compound; space group; functional; remark; result
BaPt2Pb; P63/mmc; r2SCAN; -; total magnetic moment per formula unit 0.00 μ_B
IrCo2NiAl4; Pmm2, no. 25; PBE; another spin order may be lower; net moment 0.8 μB/formula unit
dicopper selenide (Cu2Se); Cmcm, no. 63; r2SCAN; -; magnetic moment 0.00 μB/formula unit
BeBr2; Ibam; HSE06+D3; -; magnetic moment 0.00 μB per formula unit
Ni5Pt; P-62m, no. 189; r2SCAN; -; net moment per formula unit 4.15 μB
Ti4VN4; I4/m, no. 87; r2SCAN; -; net magnetic moment 1.37 μB/formula unit
BaSr2Ge3O9; P-1, no. 2; r2SCAN; -; net moment 0.00 μB/formula unit
Nb2CrMnP2; Pmn2_1, no. 31; AM05; another spin order may be lower; total magnetic moment per formula unit 2.77 μ_B